r²SCAN run on HgCd2ZnO4 [Pc] finished: cell volume V = 245.4 Å³, number of formula units Z = 2
r²SCAN run on LiInSeS [P3m1] finished: cell volume (Z = 1) = 88.24 Å³